DFT results

At the r²SCAN level, Re2Fe(103) [I4/mmm] shows a ΔE_ads of undissociated N2 at the r²SCAN level of -1.16 eV.
At the r²SCAN level, the (0001) surface of TaAl12 [P63/m] shows a ΔE_ads of undissociated N2 at the r²SCAN level of -0.96 eV.
At the r²SCAN level, Sc4Bi3Te(010) [Cmmm] shows a ΔE_ads of undissociated N2 at the r²SCAN level of -0.69 eV.